Simulation summary

crystal	symmetry	functional	remark	total spin moment per formula unit [μB]
WHfO₄	Cmmm, #65	r²SCAN	the magnetic order is undecided	2.00
NaCl-type thulium monophosphide	-	r2SCAN+D4	not the ground state	1.83
GaCoLaCa	F-43m, #216	mBEEF	not the ground state	1.33
CdCl2-type nickel dichloride	R-3m, #166	WC	other calculations of this phase find no net moment	2.00
L12 Pt₃Ni	Pm-3m, #221	LDA	not the ground state	0.98
Cu₂LiF₅	Cmcm, #63	r²SCAN	-	0.00
Ga₄S₃	Pnnm, #58	r2SCAN+rVV10	-	0.00
FeHf₂	Fd-3m, #227	r²SCAN	-	0.00
Mg2Ni3P	R-3m	r2SCAN+rVV10	-	0.00
Mn₂La₂Si₂N	C2/m, #12	r²SCAN	-	0.00
Mo₃WBa₆O₁₈	R3, #146	HSE	-	0.00
CuBiS₂	Pnma, #62	r²SCAN	-	0.00